First-principles data

| compound | space group | method | bandwidth of hyperbolic dispersion [eV] | mean ε2 over 800–2500 nm (interband only, no Drude term) |
|---|---|---|---|---|
| orthorhombic ZnIr2RuMg2Y3 | Amm2 | r2SCAN | 0.00 | 41 |
| YRh2Si2 | P4/nmm | r2SCAN | 0.00 | 38 |
| orthorhombic LaTe2S | Cmcm | r2SCAN+rVV10 | 2.14 | 9.5 |
| tetragonal SnGaAu2Sr | I-4m2 | r2SCAN | 0.00 | 29 |
| rhombohedral Hf3Ag3S8 | R-3m | r2SCAN | 0.00 | 2.9 |
| orthorhombic Fe4YB2 | Cmmm | r2SCAN | 0.00 | 57 |
| tetragonal In3ZnMg4Ba2 | P-4m2 | r2SCAN | 0.00 | 29 |
| tetragonal Ga3Au5Ba2 | P-4m2 | r2SCAN | 0.00 | 38 |
| La6CoRh2Pd | R3 | r2SCAN | 0.00 | 35 |
| orthorhombic Pt2RhSc5 | Pbam | r2SCAN | 0.00 | 34 |
| orthorhombic Zn4Pd5La2 | Fmmm | r2SCAN | 0.00 | 40 |
| hexagonal In3PdMg3 | P63/mmc | r2SCAN | 0.00 | 65 |